First-principles data

Compound & Symmetry & Theory & Result \\
\hline
Li2IrSi3 & P63/mmc & r2SCAN & plasma energy 4.2 eV; root mean square Fermi speed 0.63 ×10⁶ m/s; coupling weighted logarithmic mean phonon energy 24 meV; coupling weighted root mean square phonon energy 30 meV; lambda times mean square phonon energy 490 meV²; phonon energy below which half of lambda lies 26 meV \\
Ca2NiSi3 & Fmmm & r2SCAN & plasma energy 3.4 eV; root mean square Fermi speed 0.48 ×10⁶ m/s; states of both spins at Fermi level 0.38 per eV per atom; electron phonon coupling lambda 0.28; transport electron phonon coupling 0.29; phonon energy below which half of the transport coupling lies 26 meV \\
BaIrCuAl5 & Imm2 & r2SCAN & plasma energy 4.3 eV; root mean square Fermi speed 0.74 ×10⁶ m/s; coupling weighted logarithmic mean phonon energy 17 meV; coupling weighted root mean square phonon energy 22 meV; lambda times mean square phonon energy 150 meV²; phonon energy below which half of lambda lies 18 meV \\
B20 PtAl & P213 & PBEsol + spin-orbit coupling & plasma energy 2.5 eV; root mean square Fermi speed 0.45 ×10⁶ m/s; coupling weighted logarithmic mean phonon energy 16 meV; coupling weighted root mean square phonon energy 23 meV; lambda times mean square phonon energy 88 meV²; phonon energy below which half of lambda lies 13 meV \\
Ti4BN2 & Cmcm & r2SCAN & plasma energy (a) 3.4 eV; plasma energy (b) 2.7 eV; plasma energy (c) 2.5 eV \\
LuNiSi2 & Cmcm & r2SCAN & plasma energy 4.9 eV; root mean square Fermi speed 0.68 ×10⁶ m/s; states of both spins at Fermi level 0.32 per eV per atom; electron phonon coupling lambda 0.39; transport electron phonon coupling 0.39; phonon energy below which half of the transport coupling lies 19 meV \\
LuAgSn & P-62m & r2SCAN & plasma energy (a) 1.6 eV; plasma energy (c) 2.4 eV \\
MAX-phase Ti2GaN & - & r2SCAN & plasma energy 3.8 eV; root mean square Fermi speed 0.41 ×10⁶ m/s; coupling weighted logarithmic mean phonon energy 28 meV; coupling weighted root mean square phonon energy 37 meV; lambda times mean square phonon energy 410 meV²; phonon energy below which half of lambda lies 31 meV \\
ScPtGe & Pnma & PBEsol + spin-orbit coupling & plasma energy (a) 3.3 eV; plasma energy (b) 4.4 eV; plasma energy (c) 2.9 eV \\
YbCuAl & P-62m & r2SCAN & plasma energy 3.6 eV; root mean square Fermi speed 0.30 ×10⁶ m/s; coupling weighted logarithmic mean phonon energy 14 meV; coupling weighted root mean square phonon energy 18 meV; lambda times mean square phonon energy 83 meV²; phonon energy below which half of lambda lies 12 meV \\
C15 CaAl2 & - & r2SCAN & plasma energy 6.0 eV; root mean square Fermi speed 0.85 ×10⁶ m/s; coupling weighted logarithmic mean phonon energy 25 meV; coupling weighted root mean square phonon energy 26 meV; lambda times mean square phonon energy 230 meV²; phonon energy below which half of lambda lies 26 meV \\
CuCo2S4 & Fd-3m & r2SCAN & plasma energy 2.6 eV; root mean square Fermi speed 0.24 ×10⁶ m/s; states of both spins at Fermi level 0.63 per eV per atom; electron phonon coupling lambda 0.53; transport electron phonon coupling 0.55; phonon energy below which half of the transport coupling lies 25 meV \\